DFT results

SevenNet-0 (machine-learned potential) predicts that SiGe (Imm2, no. 44) has a unit-cell volume (12 atoms) of 262.1 Å³.

PBEsol gives Y2Rh4In3 (P-3m1, no. 164) a cell volume V of 163.7 Å³ and a number of atoms in the cell of 9.

PBEsol predicts that Cd2TiO4 (P4322, no. 95) has a conventional cell volume of 360.9 Å³, a number of formula units Z of 4 and a volume per atom of 12.89 Å³.

r2SCAN predicts that RbSb (P212121, no. 19) has a cell volume V (Z = 8) of 694.9 Å³.